ordered Al0.75Ga0.25N (Pm-3m); RPA@r²SCAN; energy relative to the composition-weighted average of AlN and GaN in their Fm-3m forms: 30.16 meV/atom